DFT results

- tetragonal potassium hydrogen fluoride, S_{F} defect, in the growth that favours it most: r2SCAN with HSE06 band edges (remark: further charges may be stable) energy of formation for net charge +3 with the electron chemical potential at the VBM -7.30 eV, energy of formation for net charge +2 with the electron chemical potential at the VBM -4.32 eV, energy of formation for net charge 0 with the electron chemical potential at the VBM 2.80 eV, energy of formation for net charge -1 with the electron chemical potential at the VBM 8.06 eV
- Ti2Bi5Se12 (space group C2/m): DFT (PBEsol) V/N 26.5 A^3/atom
- trigonal Ga3In3N5As (space group P3m1, No. 156): DFT (PBEsol) E_f -0.14 eV/atom
- LiNbO3-type nickel titanium oxide: r2SCAN+U Ti NQCC (absolute value) 13.2 MHz, highest Ti NQR frequency 2.84 MHz, Vzz at the O nucleus -2.96 ×10²¹ V/m², η of the EFG at O 0.77, O NQCC (absolute value) 1.83 MHz, highest O NQR frequency 0.504 MHz
- monoclinic InIrLa (space group C2/m, No. 12): r2SCAN meta-GGA free-carrier plasma frequency 2.82 eV, √⟨v_F²⟩ 4.21 ×10⁵ m/s, ρ0λ product 27.5 ×10⁻¹⁶ Ω m², lowest Drude plasma frequency 2.28 eV, max. plasma freq. 3.19 eV, figure of merit ρλ along the optimal transport axis 22.2 ×10⁻¹⁶ Ω m²
- monoclinic ErPm2Tl3Te6 (space group C2/m, No. 12): r2SCAN+rVV10 (remark: 4f levels left out) energy above hull (E_hull) 2 meV atom⁻¹, crystal density 7.30 g cm⁻³, formation enthalpy with spin-orbit coupling -1.202 eV/atom
- trigonal ZnFe2 (space group P-3m1, No. 164): DFT (PBEsol) room-temperature resistivity 8.3 micro-ohm cm
- trigonal TlPbKBr6 (space group P312, No. 149): HSE06 hybrid DFT V/N 39.3 A^3/atom
- orthorhombic In3Zr12Sb (space group Pmmm, No. 47): r2SCAN meta-GGA Vzz at the Sb nucleus 0.86 ×10²¹ V/m², η of the EFG at Sb 0.45, Sb NQCC (absolute value) 11.3 MHz, highest Sb NQR frequency 3.26 MHz
- Cs2ZnPo2 (space group C2/c), Rb substituting for Cs, 1 in 12: r2SCANh theoretical width of the largest electronic gap close to EF 2.258 eV, theoretical electronic gap between occupied and empty levels 2.258 eV
- CuB4O7 (space group Cmcm): r2SCAN meta-GGA (remark: without LO-TO splitting) highest phonon wavenumber at q = 0 (without LO–TO splitting) 1221 cm-1
- cubic PdPt7 (space group Fm-3m, No. 225): EAM (force field) modulus of rigidity (Hill average) 63.40 GPa, Young's modulus (Voigt–Reuss–Hill average) 177.1 GPa, C11 345.1 GPa, C12 254.5 GPa, C44 79.41 GPa, ν_VRH 0.396
- rhombohedral Ga3InBP5 (space group R3m, No. 160), -2.25% biaxial strain in the (11-20) plane, other dimensions held: HSE06 hybrid DFT theoretical bandgap energy 0.91 eV
- monoclinic TlCs3Se3 (space group C2/m, No. 12): r2SCAN+rVV10 energy above hull (E_hull) 6 meV atom⁻¹, cohesive energy 2.95 eV/atom, crystal density 4.81 g cm⁻³, formation enthalpy with spin-orbit coupling -1.119 eV/atom
- orthorhombic Zn2Au3Ca (space group Cmcm, No. 63): r2SCAN meta-GGA E_f -0.50 eV/atom
- orthorhombic CoYSrO4 (space group Aem2, No. 39): HSE06 hybrid DFT theoretical bandgap energy 3.02 eV